r2SCAN+rVV10 predicts that BaO(100) on AlInP2(100) [zincblende (110)] has a work of separation of 1.01 J/m², a minimum distance across the interface d_min of 1.77 Å and an interfacial dipole of -2.97 eV.
PET-MAD-S 1.6 (machine-learned potential) gives a neutral W interstitial in Cs2WClBr5 (I4mm) (pure-element reservoirs, 36-atom supercell) a formation energy E_f of 2.51 eV.
r2SCAN predicts that Li2Ag2ZnF6 (lithium silver zinc fluoride) (C2/m) has a formation energy from the elements of -2.26 eV atom⁻¹.
HSE06 predicts that CdHfF6 (cadmium hafnium fluoride) (R-3) (remark: doubtful: it includes the strain energy of another functional's geometry) has a formation energy from the elements of -3.41 eV atom⁻¹.
r2SCAN predicts that the Cs-Cd-Bi compound CsCdBi (P4/nmm) (shear strain of +1.8% between the [100] and [001] directions) has a lowest optical-branch frequency at the BZ center (negative for an imaginary mode) of 13.72 cm-1.
DD-RSH-CAM predicts that the H interstitial in LiTa3O8 (lithium tantalum oxide) (C2/c) has an E_ZPL (hole capture, initial charge 0) of 5.51 eV, a lattice reorganization energy λ (h⁺ capture, initial q = 0) of 0.67 eV, an avg. phonon energy (h⁺ capture at q = 0) of 99 meV, a lower bound on the electron–phonon coupling strength (Huang–Rhys S) for hole capture at defect charge 0 of 6.7, a classical hole capture barrier from the configuration coordinate diagram (initial charge 0) of 8.83 eV and a PL band maximum ħω_max for radiative capture of a VBM hole in charge state 0 of 4.85 eV.
r2SCAN+rVV10 predicts that TiB(001) on ZnGa2O4(100) has a minimum distance across the interface d_min of 1.45 Å and an interfacial dipole of -1.35 eV.
r2SCAN+rVV10 gives Cs2PbBr4 (cesium lead bromide) (C2/m) (+1% (010) biaxial strain) a V/N of 39.2 Å³ per atom.
r2SCAN gives Mg3HgS4 (magnesium mercury sulfide) (Pmn2_1) an average static dielectric constant of 8.3, an average polar optical phonon (POP) energy of 36 meV and a ⟨ħω_ph⟩ of 28 meV.
r2SCAN gives the Cr-Co-Al compound CrCoAl12 (Amm2) a V/N of 15.0 Å³ per atom.
r2SCAN gives PbBi2SnO6 (lead bismuth tin oxide) (R3) (remark: without LO-TO splitting) a highest phonon wavenumber at q = 0 (without LO–TO splitting) of 573 cm-1.
r2SCAN with spin–orbit coupling predicts that W7MoSe16 (tungsten molybdenum selenide) (P-6m2) (remark: The undoped crystal's own electrons and holes change the coefficient by 10 μV/K or more up to 10¹⁸ per cm³ at 900 K, and the second set's often at heavier doping and lower temperature too. Those values hang on the gap, and on giving electrons and holes the same relaxation time. r2SCAN usually makes a gap too narrow. HSE06 gives these bands a gap of 1.40 eV) has an intrinsic thermopower at 600 K with a scattering rate proportional to the density of states of 374 μV K⁻¹ and an intrinsic thermopower at 900 K with a scattering rate proportional to the density of states of 258 μV K⁻¹.
r2SCAN gives the Zr-Ir compound ZrIr (Cmcm) a Zr 4d partial density of states at the Fermi level per eV per Zr atom of 0.26 and an Ir 5d partial density of states at the Fermi level per eV per Ir atom of 0.20.
BLYP predicts that ZnO (zinc monoxide) has a longitudinal sound speed c_l of 5.83 km s⁻¹, a shear sound velocity of 2.93 km s⁻¹ and a Debye temperature θ_D of 418 K. In experiments on it, the longitudinal speed of sound is 6400 m/s (hexagonal, point group 6mm, single crystal, extensional mode), the transverse speed of sound is 2868 m/s (ceramic, conventionally sintered, extrapolated to zero porosity, ultrasonic velocity) and the Debye temperature is 419 K (298 K, from elastic constants, sound velocities).
r2SCAN predicts that the Nb-Be compound Nb3Be2 (P4/mbm) has a stiffness coefficient c11 of 262 GPa, a stiffness coefficient c12 of 128 GPa, a stiffness coefficient c13 of 121 GPa, a stiffness coefficient c33 of 268 GPa, a stiffness coefficient c44 of 79.8 GPa and a stiffness coefficient c66 of 91.8 GPa.
r2SCAN gives the V-Ni-Pd compound VNi5Pd2 (Pbam) a V/N of 11.9 Å³ per atom.